Calculated properties

At the r2SCAN+SOC level, Ba$_{2}$Zn$_{4}$Bi$_{3}$P (barium zinc bismuth phosphide) (C222) (-1.5% biaxial strain in the (001) plane) shows a mean in-plane stress σ$_{∥}$ (positive = tensile) of -1.351 GPa.